Ni in Ru
functional: DFT (r2SCAN)
SFE change per unit solute content: -22.198 mJ/m² per at.%
γ_SF of the pure metal: 702.062 mJ/m²
solute misfit volume: -2.390 Å^3